{"compound": "zinc oxide (ZnO)", "method": "DFT-r2SCAN", "energy of the magnesium compound's zinc blende above its rock salt in r2SCAN [meV per formula unit]": 302, "energy of the host's rock salt above its zinc blende in r2SCAN [meV per formula unit]": 188}